| crystal | symmetry | theory | states at the Fermi level [per eV per atom] |
|---|---|---|---|
| ScRh4ZnAl2 | No. 123 | r2SCAN | 0.18 |
| Sc4Ru2PdZn | No. 166 | r2SCAN | 0.55 |
| Sc3Hf3FeBi2 | P-62m | r2SCAN | 0.37 |
| Pt2GaSi | Pmmn | r2SCAN | 0.32 |
| VRh5Zn2 | I4/mmm | r2SCAN | 0.54 |
| Rb5Hg3F12 | No. 189 | r2SCAN | 0.39 |
| MnRh4CuIn2 | No. 123 | r2SCAN | 0.57 |
| Y3Pd4Zn7 | C2/m | r2SCAN | 0.45 |
| Yb2Fe12P7 | No. 174 | r2SCAN | 0.58 |
| LaNiCu2 | P-1 | r2SCAN | 0.52 |
| LaPd9Au3 | No. 12 | r2SCAN | 0.83 |
| La2Pt3Al4Sn | No. 115 | r2SCAN | 0.57 |